Crystal  Space group  Method  Remark  Result
Sc9Mo11Ge4Si12  Pm  DFT (r2SCAN)  -  unit-cell volume (Z = 1) 575.3 Å³
YCuSn  P4/nmm  r²SCAN+SOC  -  cell volume 131.8 Å³; number of formula units Z 2
rhombohedral Rh₄PbAs  R3̄m  DFT (PBEsol)  -  volume of the unit cell (hexagonal axes, 18 atoms) 308.2 Å³
B1 silver monochloride  -  GFN1-xTB (tight binding)  -  unit cell volume 173.7 Å³; number of formula units Z 4
monoclinic V₃Pd₁₀Tl₉  C2/m  DFT (PBE)  -  conventional cell volume (Z = 2) 845.2 Å³; volume per atom 19.21 Å³
Li4V7O12  P-1  r²SCAN+U  -  volume of the conventional unit cell 218.0 Å³; number of atoms in the cell 23
BaC4O4  I4/mcm  r²SCAN+rVV10  -  unit cell volume (Z = 4) 494.3 Å³
tetragonal SrSiAs₂  I4̄2d  DFT (r2SCAN)  -  cell volume V (16 atoms) 407.3 Å³
Ti3Sb  Cmcm  WC  -  unit cell volume (16 atoms) 274.4 Å³
tetragonal Ti₄WCu₃  P4/mmm  MACE-MPA-0 (machine-learned potential)  -  cell volume V 119.9 Å³; number of atoms in the cell 8
orthorhombic Mn₂Al  Fmmm  DFT (PBEsol)  doubtful: it relaxed to a cell whose proportions differ from the given one's by over 8%  unit cell volume 134.5 Å³; number of formula units Z 4; volume per atom 11.21 Å³
tetragonal Ni₈Cu  I4/mmm  EAM (force field)  -  volume of the unit cell (Z = 2) 198.0 Å³
orthorhombic TaWB  Ima2  DFT (r2SCAN)  -  volume of the conventional unit cell (12 atoms) 154.6 Å³
tetragonal MgCdZn₂S₄  I4̄2m  hybrid DFT (HSE06)  -  volume of the conventional unit cell 350.8 Å³; number of formula units Z 2
tetragonal Y₄CS₃  I4/mmm  DFT (r2SCAN)  -  unit cell volume 322.9 Å³; number of atoms in the cell 16; volume per atom 20.18 Å³
trigonal Cd₃Hg₃S₂Te₄  P3m1  DFT (r2SCAN)  -  conventional cell volume (Z = 1) 385.3 Å³; volume per atom 32.11 Å³
rhombohedral Rb₃Ag₃P₂  R3̄m  DFT (r2SCAN)  -  conventional cell volume (hexagonal axes, Z = 3) 689.8 Å³; volume per atom 28.74 Å³
La3BiS6  R-3  r²SCAN+rVV10  -  unit cell volume (hexagonal axes) 1764 Å³; number of atoms in the cell 60
Ag2HgGeTe4  I-42m  DFT (r2SCAN)  -  unit-cell volume 516.7 Å³; number of formula units Z 2
RhPt3Zn4  P4/mmm  DFT (r2SCAN)  -  unit-cell volume (Z = 1) 110.8 Å³
trigonal W₂SeTe₃  P3m1  DFT-LDA  -  cell volume 138.3 Å³; number of atoms in the cell 6
monoclinic Ti₄NO  P2/m  DFT (PBEsol)  -  unit-cell volume (Z = 1) 71.89 Å³
hexagonal Hf₆CuAs₂  P6̄2m  DFT (r2SCAN)  -  unit cell volume (Z = 1) 170.4 Å³; volume per atom 18.93 Å³
orthorhombic Cd₃Zn₂TeSe₄  Imm2  DFT (r2SCAN)  -  unit cell volume 545.0 Å³; number of formula units Z 2; volume per atom 27.25 Å³